## In3Al3Sb2As4 (space group P3m1, No. 156)
PBEsol results
volume of the unit cell (12 atoms): 330.5 Å³

## SrPu4O12 (space group C2/m, No. 12)
r2SCAN+U results
volume of the unit cell (Z = 2): 575.3 Å³

## WVS2Te2 (space group P3m1, No. 156)
PBE+D3(BJ) results
volume of the unit cell (Z = 1): 121.1 Å³

## BaCeAsP (space group F-43m)
r2SCAN+rVV10 results
volume of the unit cell: 1900 Å³
number of atoms in the cell: 64
volume per atom: 29.69 Å³

## 2H-AgAlO2
PBEsol results
volume of the unit cell: 87.62 Å³
number of atoms in the cell: 8

## La3CoSn (space group Pm-3m, No. 221)
r2SCAN results
volume of the unit cell (Z = 1): 147.5 Å³

## La2RhSn4 (space group P-1, No. 2)
r2SCAN results
volume of the unit cell (14 atoms): 377.2 Å³

## gahnite (ZnAl2O4)
PBEsol results
volume of the unit cell (56 atoms): 529.8 Å³

## HgZnSi2As4 (space group I-4)
r2SCAN results
volume of the unit cell: 363.2 Å³
number of atoms in the cell: 16
volume per atom: 22.70 Å³

## Li4RhH4 (space group I4/m, No. 87)
PBEsol results
volume of the unit cell: 155.9 Å³
number of formula units Z: 2

## 1H-CaAlSi
BEEF-vdW results
volume of the unit cell (Z = 1): 67.14 Å³
volume per atom: 22.38 Å³

## tetragonal SrMoO4
PET-MAD-S 1.6+D3(BJ) (machine-learned potential) results
volume of the unit cell (24 atoms): 345.7 Å³